Computed values

Q: What does r²SCAN+rVV10 give for CuNbNi2Ti (Ama2)?
A: The cell volume (Z = 8) is 541.4 Å³.

Task: estimate the rev-vdW-DF2 result for Ta2MoSe4Te2 (P-6m2).
Answer: cell volume V (Z = 1) 213.0 Å³ and volume per atom 23.67 Å³

Q: What does PET-OMAD-S (machine-learned potential) give for Ta2W2Mo (I4mm)?
A: The conventional cell volume (10 atoms) is 163.1 Å³.

Task: estimate the DFT (r2SCAN) result for CsI2 (C2/m).
Answer: unit cell volume 668.8 Å³ and number of atoms in the cell 12

Q: What does r²SCAN+rVV10 give for BaP2PbSe6 (Pc)?
A: The unit-cell volume (20 atoms) is 549.4 Å³.

Q: What does hybrid DFT (HSE06) give for PtS (P42/m)?
A: The cell volume V (Z = 8) is 273.0 Å³.

Task: estimate the DFT (r2SCAN) result for Cr4TaZr (F-43m).
Answer: volume of the unit cell (24 atoms) 342.7 Å³

Q: What does rev-vdW-DF2 give for PbSr4Te5 (I4/m)?
A: The volume of the conventional unit cell is 737.1 Å³ and the number of formula units Z is 2.

Task: estimate the CHGNet 0.3.0 (machine-learned potential) result for thortveitite-type As2Ca2O7.
Answer: cell volume (Z = 2) 332.6 Å³

Q: What does DFT (PBEsol) give for Ge2PbSi (P-4m2)?
A: The cell volume V is 103.5 Å³, the number of atoms in the cell is 4 and the volume per atom is 25.88 Å³.

Q: What does MACE-MPA-0 (machine-learned potential) give for Ca3O4Pt (I4/mmm)?
A: The cell volume V (Z = 2) is 229.9 Å³.

Task: estimate the PET-OMat-S (machine-learned potential) result for C2CoNi (Pm).
Answer: cell volume V 32.38 Å³ and number of atoms in the cell 4

Q: What does DFT-LDA give for S2Se2TiV (P-3m1) (remark: doubtful)?
A: The cell volume (Z = 1) is 105.4 Å³.

Q: What does r²SCAN+rVV10 give for Al3Co5 (Im-3m)?
A: The unit cell volume (16 atoms) is 181.4 Å³.

Task: estimate the PET-MAD-S 1.6 (machine-learned potential) result for C2Hf2NTi (I4mm).
Answer: unit-cell volume (12 atoms) 138.2 Å³ and volume per atom 11.52 Å³

Q: What does PET-OMat-S (machine-learned potential) give for Cr7Ge (Pm-3)?
A: The unit cell volume (8 atoms) is 94.71 Å³.

Q: What does PET-MAD-S 1.6 (machine-learned potential) give for BrFRb (I4/mmm)?
A: The cell volume V is 320.5 Å³ and the number of atoms in the cell is 12.

Task: estimate the r²SCAN+U result for Rb2PuO4 (I4/mmm).
Answer: cell volume V 260.8 Å³ and number of formula units Z 2

Q: What does DFT (r2SCAN) give for Au4Zn2Al (I4/mmm)?
A: The cell volume is 238.9 Å³ and the number of formula units Z is 2.

Task: estimate the r²SCAN+U+rVV10 result for LaCuO3 (Pm-3m).
Answer: volume of the unit cell 56.30 Å³, number of formula units Z 1 and volume per atom 11.26 Å³

Q: What does r²SCAN+rVV10 give for beta-Ge2Mo?
A: The unit cell volume is 89.52 Å³ and the number of atoms in the cell is 6.

Q: What does DFT (r2SCAN) give for As3Co4Ge (Pm)?
A: The cell volume V is 104.0 Å³ and the number of formula units Z is 1.

Task: estimate the DFT (r2SCAN) result for TiO2 (I-42d).
Answer: cell volume V (24 atoms) 291.4 Å³

Task: estimate the DFT (r2SCAN) result for Cd4OS3 (I-42m).
Answer: unit-cell volume 363.5 Å³ and number of atoms in the cell 16

Task: estimate the DFT (r2SCAN) result for AuCuSn2 (R-3).
Answer: volume of the unit cell (hexagonal axes, Z = 9) 749.3 Å³

Task: estimate the r²SCAN+rVV10 result for Ba3Au2Sb2 (C2/m).
Answer: volume of the unit cell (14 atoms) 474.5 Å³ and volume per atom 33.89 Å³

Task: estimate the rev-vdW-DF2 result for Bi4Se3Te3 (R-3m).
Answer: unit cell volume (hexagonal axes) 952.2 Å³ and number of formula units Z 3

Task: estimate the r²SCAN+U result for K4NiO8Pd3 (C2/m).
Answer: volume of the conventional unit cell 423.7 Å³ and number of atoms in the cell 32

Task: estimate the DFT (r2SCAN) result for Cu5Y3 (P-62m).
Answer: unit cell volume (8 atoms) 157.0 Å³

Q: What does r²SCAN+U+rVV10 give for BiTiSiO5 (C2/c)?
A: The cell volume is 385.9 Å³, the number of atoms in the cell is 32 and the volume per atom is 12.06 Å³.

Task: estimate the DFT (r2SCAN) result for PtTlY2 (P4/mmm).
Answer: unit cell volume 396.6 Å³ and number of atoms in the cell 16

Task: estimate the DFT (r2SCAN) result for RuSb2U (P4/nmm).
Answer: unit-cell volume 183.2 Å³, number of atoms in the cell 8 and volume per atom 22.90 Å³